First-principles data

## YSc₅O₉ [P31m, no. 157]
SevenNet-0 (machine-learned potential) results
unit cell volume (15 atoms): 175.9 Å³

## ordered Al₀.₅Sc₀.₂₅In₀.₂₅N [R3m, no. 160]
PET-OMAD-S (machine-learned potential) results
volume of the unit cell (hexagonal axes): 241.9 Å³
number of atoms in the cell: 24
volume per atom: 10.08 Å³

## ordered W₀.₅Mo₀.₅Se₀.₂₅S₁.₇₅ [P1, no. 1]
r2SCAN+rVV10 results
cell volume (12 atoms): 221.3 Å³
volume per atom: 18.45 Å³

## YAuTe2 [P3m1]
HSE results
cell volume V: 123.7 Å³
number of formula units Z: 1

## spinel manganese ferrite [Fd3̄m, no. 227]
r²SCAN results
cell volume V: 604.8 Å³
number of atoms in the cell: 56

## VFeO₃ [R3̄, no. 148]
r2SCANh results
cell volume (hexagonal axes): 300.0 Å³
number of atoms in the cell: 30

## URhP2 [P4/nmm]
r²SCAN results
unit cell volume: 131.9 Å³
number of formula units Z: 2
volume per atom: 16.48 Å³

## ordered Sn₀.₅Si₀.₅STe [P2₁, no. 4]
r2SCAN+rVV10 results
unit-cell volume (12 atoms): 380.6 Å³

## HfGaHO₃ [Pbca, no. 61]
r²SCAN results
unit cell volume: 605.8 Å³
number of atoms in the cell: 48
volume per atom: 12.62 Å³

## cadmium metagermanate ilmenite
r2SCAN+D3(BJ)-ATM results
unit cell volume (hexagonal axes): 337.6 Å³
number of atoms in the cell: 30

## Fe3GeO4 [I-42m]
GGA-PBEsol results
remark: not the ground state
cell volume (Z = 2): 200.1 Å³

## CdMnTe₂ [P4̄m2, no. 115]
r²SCAN results
volume of the unit cell (4 atoms): 134.3 Å³

## InTi₂TaB [P4/mmm, no. 123]
GGA-PBEsol results
cell volume V: 79.81 Å³
number of atoms in the cell: 5

## CoKO₂ [Pna2₁, no. 33]
r2SCAN+U results
cell volume: 243.8 Å³
number of formula units Z: 4

## AlPtCu₂ [I4̄m2, no. 119]
r²SCAN results
unit-cell volume (Z = 2): 103.9 Å³

## As₄SO₃ [P1, no. 1]
rVV10 results
unit cell volume: 153.7 Å³
number of atoms in the cell: 8